DFT results

L12 Ni3Fe was studied in DFT-PBEsol, where its cell volume V (4 atoms) equals 42.44 Å³ and its volume per atom equals 10.61 Å³.
TiIrBr6 (C2/c) was studied in PBE+D3(BJ), where its unit-cell volume (Z = 4) equals 846.8 Å³.